With r²SCAN+rVV10, harmonic, we obtain for zinc-blende ZnS in F-43m, #216 a max. phonon freq. (r2SCAN) of 347 cm^-1, a lattice vibrational entropy (r2SCAN, T = 298 K) of 58.0 J/(mol K), a max. imag. phonon freq. (r2SCAN, listed as negative, 0 if none) of 0 cm^-1, a r2SCAN+vdW rms vibrational amplitude of Zn per Cartesian direction at 0 K of 0.04702 Å, an average vibrational frequency of Zn (r2SCAN) of 153 cm^-1 and a mean force constant of Zn (r2SCAN) of 116 N/m. As measured, it has a standard entropy of 57.7 J/(mol K) (298 K, more stable of two crystalline forms).
With r²SCAN+rVV10, harmonic, we obtain for Y3Ni4Zn2 in Amm2 a max. phonon freq. (r2SCAN) of 239 cm^-1, a lattice vibrational entropy (r2SCAN, T = 298 K) of 334.8 J/(mol K), a max. imag. phonon freq. (r2SCAN, listed as negative, 0 if none) of 0 cm^-1, a r2SCAN+vdW rms vibrational amplitude of Zn per Cartesian direction at 0 K of 0.0454 Å, an average vibrational frequency of Zn (r2SCAN) of 141 cm^-1 and a mean force constant of Zn (r2SCAN) of 83 N/m.
Calculations on Nd<sub>5</sub>AlTe<sub>4</sub> in I4/m, #87 with r²SCAN+rVV10, harmonic yield a max. phonon freq. (r2SCAN) of 263 cm^-1, a lattice vibrational entropy (r2SCAN, T = 298 K) of 426 J/(mol K), a max. imag. phonon freq. (r2SCAN, listed as negative, 0 if none) of 0 cm^-1, an RMS displacement of Te along one axis at 0 K (r2SCAN) of 0.0375 Å, an average vibrational frequency of Te (r2SCAN) of 112 cm^-1 and a mean force constant of Te (r2SCAN) of 104 N/m.
With r²SCAN+rVV10, harmonic, we obtain for Ca<sub>2</sub>GeS<sub>4</sub> in Pnma, #62 a max. phonon freq. (r2SCAN) of 439 cm^-1, a lattice vibrational entropy (r2SCAN, T = 298 K) of 202.3 J/(mol K), a max. imag. phonon freq. (r2SCAN, listed as negative, 0 if none) of 0 cm^-1, an RMS displacement of Ge along one axis at 0 K (r2SCAN) of 0.0424 Å, an average vibrational frequency of Ge (r2SCAN) of 212 cm^-1 and a mean force constant of Ge (r2SCAN) of 268 N/m.
With r²SCAN+rVV10, harmonic, we obtain for In3Te4 in R-3m a max. phonon freq. (r2SCAN) of 159 cm^-1, a lattice vibrational entropy (r2SCAN, T = 298 K) of 338.1 J/(mol K) and a frequency of the most unstable phonon mode in r2SCAN with van der Waals corrections (negative, or 0 if none is unstable) of 0 cm^-1.
With r²SCAN+rVV10, harmonic, we obtain for Nb<sub>3</sub>Te<sub>2</sub> in I4/mmm, #139 a max. phonon freq. (r2SCAN) of 270 cm^-1, a lattice vibrational entropy (r2SCAN, T = 298 K) of 178.0 J/(mol K) and a frequency of the most unstable phonon mode in r2SCAN with van der Waals corrections (negative, or 0 if none is unstable) of 0 cm^-1.
With r²SCAN+rVV10, harmonic, we obtain for HgSn<sub>3</sub>SbAs in P2<sub>1</sub>/m, #11 a max. phonon freq. (r2SCAN) of 150 cm^-1, a lattice vibrational entropy (r2SCAN, T = 298 K) of 298.2 J/(mol K), a max. imag. phonon freq. (r2SCAN, listed as negative, 0 if none) of 0 cm^-1, an RMS displacement of Sn along one axis at 0 K (r2SCAN) of 0.0461 Å, an average vibrational frequency of Sn (r2SCAN) of 83 cm^-1 and a mean force constant of Sn (r2SCAN) of 56 N/m.
With r²SCAN+rVV10, harmonic, we obtain for Ag<sub>2</sub>HgGeTeS<sub>3</sub> in Cm, #8 a max. phonon freq. (r2SCAN) of 387 cm^-1, a lattice vibrational entropy (r2SCAN, T = 298 K) of 332.8 J/(mol K), a max. imag. phonon freq. (r2SCAN, listed as negative, 0 if none) of 0 cm^-1, an RMS displacement of Ge along one axis at 0 K (r2SCAN) of 0.0436 Å, an average vibrational frequency of Ge (r2SCAN) of 195 cm^-1 and a mean force constant of Ge (r2SCAN) of 214 N/m.